Computed values

WNb3 (R-3m) was studied in r²SCAN, where its conventional cell volume (hexagonal axes, Z = 3) equals 207.9 Å³ and its volume per atom equals 17.33 Å³. CuGaMgSr (No. 160) was studied in MACE-MPA-0 (machine-learned potential), where its volume of the unit cell (hexagonal axes, 12 atoms) equals 301.9 Å³. BeIr₂SiU (No. 129) was studied in r²SCAN, where its volume of the unit cell (Z = 2) equals 156.2 Å³. Ga₄IrO₁₂Y₃ (No. 206) was studied in r²SCAN, where its unit cell volume (Z = 8) equals 1885 Å³. Within Stillinger-Weber (force field), STeZn₂ (No. 156) is found to have a unit cell volume of 97.12 Å³ and a number of formula units Z of 1. Within GGA-PBEsol, η2-AlCu is found to have a unit cell volume of 271.4 Å³ and a number of atoms in the cell of 20. Ge₅SSe₂Te₂ (No. 8) was studied in DFT-LDA (remark: doubtful: it relaxed to a cell whose proportions differ from the given one's by over 8%), where its volume of the conventional unit cell equals 453.7 Å³ and its number of atoms in the cell equals 20. BiInO₈Ta₂ (No. 2) was studied in MACE-MPA-0 (machine-learned potential), where its unit cell volume (24 atoms) equals 316.4 Å³. CdO₈SiSnZn₃ (No. 160) was studied in vdW-DF2, where its volume of the unit cell (hexagonal axes) equals 520.2 Å³ and its number of formula units Z equals 3. AsCs₄P₇S₂₈Sc₄ (No. 1) was studied in HSEsol, where its volume of the unit cell (Z = 1) equals 1164 Å³. HgIn2Te2 (P21/m) was studied in r2SCAN+rVV10, where its unit cell volume equals 301.5 Å³, its number of atoms in the cell equals 10 and its volume per atom equals 30.15 Å³. CSi₇ (No. 6) was studied in GGA-PBEsol, where its volume of the conventional unit cell (8 atoms) equals 137.4 Å³. Within rev-vdW-DF2, Pt₄SSeTe₆ (No. 6) is found to have a unit cell volume of 287.9 Å³ and a number of atoms in the cell of 12. Within r²SCAN, B₂Nb₄SeSn (No. 38) is found to have a unit cell volume of 253.4 Å³, a number of formula units Z of 2 and a volume per atom of 15.84 Å³. alpha-Sn (Fd-3m) was studied in r²SCAN, where its volume of the unit cell (8 atoms) equals 283.3 Å³ and its volume per atom equals 35.42 Å³. Within GGA-PBEsol, PbSSeZn (No. 160) is found to have a unit cell volume (hexagonal axes, Z = 3) of 324.6 Å³ and a volume per atom of 27.05 Å³.